Simulation summary

We ran r2SCAN on orthorhombic Zr4BN (Imma) and found that its energy above hull (E_hull) is 51 meV/atom, its atomisation energy per atom is 6.53 eV atom⁻¹, its D(E_F) is 0.34 per eV per atom, its γ_bare is 4.74 mJ/(mol K²) and its crystallographic density D_x is 6.12 g/cm3.
We ran r2SCAN+rVV10 on Sc3Bi2Te (C2/m) and found that its atomisation energy per atom is 4.39 eV atom⁻¹, its D(E_F) is 0.39 per eV per atom, its γ_bare is 5.52 mJ/(mol K²), its crystallographic density D_x is 7.17 g/cm3 and its ΔH_f (incl. SOC) is -1.003 eV atom⁻¹.
When AuSn with Sb on 3 of 10 Sn sites is calculated with r2SCAN, the volumetric change from elements to compound is 0.628 %, the formation energy (E_form) is -0.135 eV/atom and the E_hull (compound itself excluded from the hull) is 0.013 eV/atom.
We ran PBEsol+DMFT on the (100) surface of ScRuCoP2 (I-4m2) (3.8 Å film) and found that its electronic specific-heat coefficient γ is 7.850 mJ/(mol K²).
We ran r2SCAN on Zr3CoNiPdAl3 (P-6) and found that its energy above hull (E_hull) is 0.0 meV/atom, its atomisation energy per atom is 5.28 eV atom⁻¹, its D(E_F) is 0.40 per eV per atom, its γ_bare is 8.37 mJ/(mol K²) and its crystallographic density D_x is 6.52 g/cm3.
We ran r2SCAN on hexagonal CuSc4N3 (copper scandium nitride) (P63/mmc) and found that its energy above hull (E_hull) is 99 meV/atom, its atomisation energy per atom is 5.90 eV atom⁻¹, its D(E_F) is 0.24 per eV per atom, its γ_bare is 4.48 mJ/(mol K²) and its crystallographic density D_x is 4.52 g/cm3.
When tetragonal LaRu2GeSi (I4mm) is calculated with PBEsol+DMFT, the electronic specific-heat coefficient γ is 5.415 mJ/(mol K²).
When hexagonal Sr2Ca3As3 (strontium calcium arsenide) (P63/mcm) is calculated with r2SCAN+rVV10, the energy above hull (E_hull) is 18 meV/atom, the atomisation energy per atom is 3.76 eV atom⁻¹, the D(E_F) is 0.09 per eV per atom, the γ_bare is 1.68 mJ/(mol K²) and the crystallographic density D_x is 3.77 g/cm3.
We ran r2SCAN on monoclinic K3Na2IrO6 (potassium sodium iridium oxide) (C2/m) and found that its energy above hull (E_hull) is 11 meV/atom, its atomisation energy per atom is 3.78 eV atom⁻¹, its D(E_F) is 0.55 per eV per atom, its γ_bare is 15.5 mJ/(mol K²), its crystallographic density D_x is 4.38 g/cm3 and its ΔH_f (incl. SOC) is -1.385 eV atom⁻¹.
We ran r2SCAN on hexagonal intermetallic Ba2Ca3Al5Sn (P-6m2) and found that its energy above hull (E_hull) is 25 meV/atom, its atomisation energy per atom is 3.31 eV atom⁻¹, its D(E_F) is 0.26 per eV per atom, its γ_bare is 6.8 mJ/(mol K²), its crystallographic density D_x is 3.49 g/cm3 and its ΔH_f (incl. SOC) is -0.447 eV atom⁻¹.
We ran r2SCAN on tetragonal YRuIrP2 (yttrium ruthenium iridium phosphide) (I-4m2) and found that its energy above hull (E_hull) is 75 meV/atom, its atomisation energy per atom is 5.93 eV atom⁻¹, its D(E_F) is 0.32 per eV per atom, its γ_bare is 3.80 mJ/(mol K²), its crystallographic density D_x is 9.52 g/cm3 and its ΔH_f (incl. SOC) is -1.058 eV atom⁻¹.
When trigonal intermetallic Ba2PtSn6 (P-3m1) is calculated with r2SCAN, the energy above hull (E_hull) is 62 meV/atom, the atomisation energy per atom is 3.83 eV atom⁻¹, the D(E_F) is 0.38 per eV per atom, the γ_bare is 8.19 mJ/(mol K²), the crystallographic density D_x is 7.46 g/cm3 and the ΔH_f (incl. SOC) is -0.570 eV atom⁻¹.
We ran r2SCAN+rVV10 on rhombohedral CaY2P (calcium yttrium phosphide) (R-3m) and found that its energy above hull (E_hull) is 68 meV/atom, its atomisation energy per atom is 4.49 eV atom⁻¹, its D(E_F) is 0.71 per eV per atom, its γ_bare is 6.64 mJ/(mol K²) and its crystallographic density D_x is 3.27 g/cm3.
We ran PBEsol, harmonic, at constant volume on Sc2Au (Pnma) (element: Au) and found that its constant-volume heat capacity at 298 K (PBEsol, harmonic approximation) is 71.1 J/(mol K).
We ran r2SCAN on rhombohedral intermetallic Ba6Pd2PtAu (R3) and found that its energy above hull (E_hull) is 42 meV/atom, its atomisation energy per atom is 3.54 eV atom⁻¹, its D(E_F) is 0.65 per eV per atom, its γ_bare is 15.4 mJ/(mol K²), its crystallographic density D_x is 5.82 g/cm3 and its ΔH_f (incl. SOC) is -0.567 eV atom⁻¹.
We ran r2SCAN on tetragonal intermetallic HfPt4Zn2In (P4/mmm) and found that its energy above hull (E_hull) is 84 meV/atom, its atomisation energy per atom is 5.05 eV atom⁻¹, its D(E_F) is 0.26 per eV per atom, its γ_bare is 4.80 mJ/(mol K²), its crystallographic density D_x is 15.5 g/cm3 and its ΔH_f (incl. SOC) is -0.711 eV atom⁻¹.
When CoZn5 (R32) is calculated with PBEsol+DMFT, the electronic specific-heat coefficient γ is 6.858 mJ/(mol K²).
We ran r2SCAN+rVV10 on AgGaSiSe4 (I-4) and found that its heat capacity C_v at 50 K is 62.3 J/(mol K), its heat capacity C_v at 100 K is 110.6 J/(mol K), its heat capacity C_v at 200 K is 148.4 J/(mol K), its heat capacity C_v at 298 K is 161.0 J/(mol K), its heat capacity C_v at 600 K is 170.8 J/(mol K) and its heat capacity C_v at 1000 K is 173.6 J/(mol K).
When monoclinic ordered Y3PtSe1.5S0.5 (C2/m) is calculated with r2SCAN, the energy above hull (E_hull) is 28 meV/atom, the atomisation energy per atom is 5.72 eV atom⁻¹, the D(E_F) is 0.50 per eV per atom, the γ_bare is 7.08 mJ/(mol K²), the crystallographic density D_x is 6.82 g/cm3 and the ΔH_f (incl. SOC) is -1.836 eV atom⁻¹.
When tetragonal MnPd5Sb (manganese palladium antimonide) (P4/mmm) is calculated with r2SCAN, the energy above hull (E_hull) is 8 meV/atom, the atomisation energy per atom is 4.18 eV atom⁻¹, the D(E_F) is 0.26 per eV per atom, the γ_bare is 4.34 mJ/(mol K²), the crystallographic density D_x is 10.09 g/cm3 and the ΔH_f (incl. SOC) is -0.424 eV atom⁻¹.
When the (100) face of monoclinic intermetallic TiAgIn (C2/m) (14.3 Å film) is calculated with PBEsol+DMFT, the electronic specific-heat coefficient γ is 14.304 mJ/(mol K²).
When trigonal Rb2LiNiCl6 (rubidium lithium nickel chloride) (P-3m1) is calculated with r2SCAN+U+rVV10, the energy above hull (E_hull) is 44 meV/atom, the D(E_F) is 0.24 per eV per atom, the γ_bare is 5.6 mJ/(mol K²) and the crystallographic density D_x is 3.15 g/cm3.
We ran PBEsol+DMFT on Co3Ag2PdSb6 (R-3) and found that its electronic specific-heat coefficient γ is 28.36 mJ/(mol K²).
We ran PET-MAD, harmonic, on a structure that the potential relaxed and DFT didn't on orthorhombic SrRu2S5 (strontium ruthenium sulfide) (Cmc21) and found that its upper edge divided by lower edge of the lowest-frequency gap in the phonon spectrum computed with a machine-learning force field (1 without a gap) is 1, its zero-point vibrational energy (ZPVE) from a machine-learning interatomic potential is 45.9 meV/atom and its vibrational entropy at 298 K from a machine-learning potential is 197.6 J/(mol K).